r²SCAN+rVV10 gives Cu(OH)F (P21/c) a phonon entropy at 50 K of 4.4 J/(mol K), a phonon entropy at 100 K of 17.6 J/(mol K), a phonon entropy at 200 K of 45.2 J/(mol K), a phonon entropy at 298 K of 68.8 J/(mol K), a phonon entropy at 600 K of 120.4 J/(mol K) and a phonon entropy at 1000 K of 164.0 J/(mol K). r2SCAN predicts that Pr2O3 (Ia-3) has a phonon entropy at 50 K of 9.0 J/(mol K), a phonon entropy at 100 K of 32.0 J/(mol K), a phonon entropy at 200 K of 80.0 J/(mol K), a phonon entropy at 298 K of 119.0 J/(mol K), a phonon entropy at 600 K of 198.0 J/(mol K) and a phonon entropy at 1000 K of 260.0 J/(mol K). Experiment gives Pr2O3 (phase not stated) a standard entropy of 158.6 J/(mol K) (298 K). r2SCAN predicts that BN$_{3}$Sr$_{3}$ (No. 123) has a phonon entropy at 50 K of 14.7 J/(mol K), a phonon entropy at 100 K of 53.9 J/(mol K), a phonon entropy at 200 K of 124.6 J/(mol K), a phonon entropy at 298 K of 177.1 J/(mol K), a phonon entropy at 600 K of 282.1 J/(mol K) and a phonon entropy at 1000 K of 366.1 J/(mol K). r²SCAN+U predicts that nickel(II) molybdate (NiMoO4) (No. 63) has a phonon entropy at 50 K of 6.6 J/(mol K), a phonon entropy at 100 K of 27.6 J/(mol K), a phonon entropy at 200 K of 75.6 J/(mol K), a phonon entropy at 298 K of 115.8 J/(mol K), a phonon entropy at 600 K of 202.8 J/(mol K) and a phonon entropy at 1000 K of 274.8 J/(mol K). Experiment gives NiMoO4 (C2/m) a standard entropy of 117.6 J/(mol K).